chalcopyrite CuInTe$_2$
functional: GGA-PBEsol
unit cell volume (16 atoms): 472.9 Å³

SrCoSi$_6$ (No. 123)
functional: GGA-PBEsol
unit cell volume (Z = 1): 128.5 Å³

Cs2AgF4 (Cmce)
functional: optB86b-vdW
volume of the conventional unit cell: 588.0 Å³
number of atoms in the cell: 28

V$_2$O$_5$ (No. 43)
functional: r²SCAN
cell volume: 1116 Å³
number of formula units Z: 8

WCu$_2$Ag (No. 123)
functional: PET-MAD-S 1.6 (machine-learned potential)
unit cell volume: 55.65 Å³
number of formula units Z: 1
volume per atom: 13.91 Å³

HfGe (No. 216)
functional: CHGNet 0.3.0 (machine-learned potential)
volume of the conventional unit cell (Z = 4): 230.3 Å³
volume per atom: 28.79 Å³

Cu2ZnSiTeS3 (P1)
functional: r²SCAN
unit cell volume (8 atoms): 158.8 Å³

PbSn$_2$S$_3$ (No. 164)
functional: MACE-MPA-0 (machine-learned potential)
unit-cell volume (6 atoms): 154.8 Å³
volume per atom: 25.80 Å³

K$_2$ZrBr$_5$Cl (No. 107)
functional: PET-OMAD-S (machine-learned potential)
unit cell volume: 567.9 Å³
number of formula units Z: 2
volume per atom: 31.55 Å³

Ra(BF4)Cl (Pmn21)
functional: r²SCAN
cell volume: 246.8 Å³
number of formula units Z: 2

α-NaMnO$_2$ (No. 12)
functional: r2SCAN+U
cell volume V: 86.32 Å³
number of formula units Z: 2

LiMgFeO$_3$ (No. 44)
functional: rigid-ion Morse (force field)
unit cell volume (Z = 2): 105.6 Å³